Computed values

TlCu6S4 [I4/mmm], (1 0 5) surface plane, outermost layer Cu, subsurface Cu, Cu and S / r²SCAN / work function 4.9 eV
glassy (In2O3)0.655(Ga2O3)0.164(ZnO)0.182 / r²SCAN+rVV10 (remark: a learned potential made the glass; this method failed its lab check; its conductivities tend to be low) / Allen–Feldman thermal conductivity κAF at T = 100 K 0.452 W/(m K) / Allen–Feldman thermal conductivity κAF at T = 150 K 0.586 W/(m K) / Allen–Feldman thermal conductivity κAF at T = 200 K 0.677 W/(m K) / Allen–Feldman thermal conductivity κAF at T = 250 K 0.739 W/(m K) / Allen–Feldman thermal conductivity κAF at T = 400 K 0.832 W/(m K) / Allen–Feldman thermal conductivity κAF at T = 500 K 0.860 W/(m K)
Sr6MnN5 [P63/mcm] / r²SCAN / bulk/shear modulus ratio 2.07 / longitudinal sound velocity vL 5.05 km/s / vt 2.74 km/s / average sound velocity 3.06 km/s / Debye temperature θD 332 K / κph,min 0.78 W/(m K)
Mg3AgGa [C2/m] / r²SCAN / maximum ρλ over the transport axes 15.5 ×10⁻¹⁶ Ω m²
CsBaMnCrN4 [Pbcm] / r²SCAN / formation enthalpy -0.7 eV per atom
LaIrIn [P-62m] / r²SCAN / imaginary dielectric function ε2 (interband only) at 0.5 eV 74 / imaginary dielectric function ε2 (interband only) at 0.75 eV 55 / imaginary dielectric function ε2 (interband only) at 1 eV 33 / imaginary dielectric function ε2 (interband only) at 1.25 eV 26 / imaginary dielectric function ε2 (interband only) at 1.5 eV 21 / imaginary dielectric function ε2 (interband only) at 2 eV 16
Cs2I3BrF2 [I4mm] / WC / theoretical minimum direct band gap 1.425 eV
VAu7 [Fm-3m] / r²SCAN / volume-specific absorption cross-section σ_abs/V of a small sphere in H₂O (400–700 nm) 24 μm²/μm³ / volume-specific absorption cross-section σ_abs/V of a small sphere in H₂O (700–1350 nm) 2.6 μm²/μm³
Ba2Au4Zn3In [P-4m2] / r²SCAN / imaginary dielectric function ε2 (interband only) at 3 eV 6.0 / imaginary dielectric function ε2 (interband only) at 5 eV 5.4
Cu2Ti3O8 [C2/m], (1 1 1) surface plane, outermost layer O, subsurface CuTiO2, from the bulk band edges / HSE06 / surface electron affinity 4.5 eV
W2N3 [P63/mmc], C substituting for N (3-fold site), 1 in 24 / r²SCAN+rVV10 / average DOS within approximately ±0.4 eV of the Fermi level 0.355 states/eV per atom
α-platinic oxide [P-3m1] / r²SCAN+rVV10 / effective mass of conduction electrons within the a–b plane 0.84 m_e / electron m* (∥ c) 1.3 m_e
CdSeS [P213], (2 0 1) surface plane / r²SCAN+rVV10 / surface energy per unit area 0.6 J m⁻²
Sc3MgPt4 [P4/mmm] / r²SCAN / bandgap calculated with spin–orbit coupling (SOC) 0.00 eV
Cu4Au5 [I4/mmm] / r²SCAN / bulk modulus B0 156 GPa
ZrMoN [P4/nmm], +1% uniaxial strain along [110] / GGA-PBEsol / bulk resistivity at room temperature 18 μΩ·cm
HfIr [P4/mmm], with the lattice vectors of NbIr / MS2 / average DOS within approximately ±0.2 eV of the Fermi level 0.763 states/eV per atom / average Fermi velocity 6.582 10⁵ m/s
LaLuO2 [R-3m] / r²SCAN / orbital-resolved DOS at EF for La 5d (eV⁻¹ per La atom) 0.38 / orbital-resolved DOS at EF for La 4f (eV⁻¹ per La atom) 0.11 / orbital-resolved DOS at EF for Lu 5d (eV⁻¹ per Lu atom) 0.084 / orbital-resolved DOS at EF for Lu 4f (eV⁻¹ per Lu atom) 0.001 / orbital-resolved DOS at EF for O 2p (eV⁻¹ per O atom) 0.015
BaAu3 [Pmmm] / r²SCAN / CIE L* 74 / a* value -1 / b* 4 / colour coordinate C* (CIELAB) 4
B2 YCu / LDA / volume 19 Å3/atom
RuPt [Pmma], with the lattice vectors of FePt / LDA / average DOS within approximately ±0.4 eV of the Fermi level 1.398 states/eV per atom
Au2Cu [I4/mmm] / HISS / theoretical band gap 0.0 eV
La2Au3Si [Pmm2] / r²SCAN / shortest Au–Si bond length 2.49 angstrom / Au–Au nearest-neighbor distance 2.77 angstrom / shortest La–Au bond length 3.20 angstrom
Pd6Tl2H [P4/mmm] / r²SCAN / volume 15 Å3/atom
K2H2P2O6·2H2O [P21/c] / r²SCAN / number of electrons in occupied 3p states per K atom 6.0 / occupied K 3p band center relative to the valence band maximum -11.25 eV / number of electrons in occupied 1s states per H atom 0.4 / occupied H 1s band center relative to the valence band maximum -6.83 eV / number of electrons in occupied 3p states per P atom 1.5 / occupied P 3p band center relative to the valence band maximum -5.14 eV
Cd3SiO5 [P4/nmm], electrons / HSE06+SOC / peak relaxation-time-normalized power factor at room temperature 2.3 ×10¹⁰ W/(m K² s) / peak relaxation-time-normalized power factor at 600 K 6.2 ×10¹⁰ W/(m K² s) / peak relaxation-time-normalized power factor at 900 K 11 ×10¹⁰ W/(m K² s)
scandium monobismuthide (ScBi) [P63/mmc] / r²SCAN+rVV10 / unscreened Drude plasma frequency ħω_p 2.27 eV / minimum principal-axis bare plasma energy ħω_p,min 2.11 eV / energy of the lowest-lying plasmon 15.45 eV / solar absorptance αs (opaque) 55 % / luminous transmittance of a 10 nm thick film 26 % / width of the hyperbolic region 0.00 eV
Ce2US6 [Immm] / r²SCAN / magnetization M 0.0 μ_B/atom
La8Zn2Ge [C2/m] / r²SCAN / unscreened Drude plasma frequency ħω_p 2.21 eV / minimum principal-axis bare plasma energy ħω_p,min 1.94 eV / energy of the lowest-lying plasmon 11.23 eV / plasmonic quality factor −ε1/ε2 at 633 nm 0.42 / solar absorptance αs (opaque) 33 % / luminous transmittance of a 10 nm thick film 21 %
CuCo4AlSe8 [F-43m], temperature: 300 K / r²SCAN / κph 11 W/(m K) / isotope-pure lattice thermal conductivity (LTC) 11 W/(m K) / κL at 100 nm grain size 5.1 W/(m K) / thermal diffusivity of the lattice 5.4 mm²/s / CV 2.08 MJ/(m³ K) / anharmonic linewidth/frequency (heat-capacity-weighted, %) 0.66
Sm3Ga [Pm-3m] / r²SCAN / ħΩ_p 4.0 eV / vF,rms 0.38 ×10⁶ m/s / ħω_ln 6.7 meV / Allen–Dynes root-mean-square phonon frequency ω2 8.3 meV / λ⟨(ħω)²⟩ 100 meV² / phonon energy at which the cumulative electron-phonon coupling λ(ω) reaches half its total 7.0 meV
Mg3Rh2In2 [R-3m] / r²SCAN / imaginary dielectric function ε2 (interband only) at 0.5 eV 59 / imaginary dielectric function ε2 (interband only) at 0.75 eV 28 / imaginary dielectric function ε2 (interband only) at 1 eV 19 / imaginary dielectric function ε2 (interband only) at 1.25 eV 13 / imaginary dielectric function ε2 (interband only) at 1.5 eV 12 / imaginary dielectric function ε2 (interband only) at 2 eV 13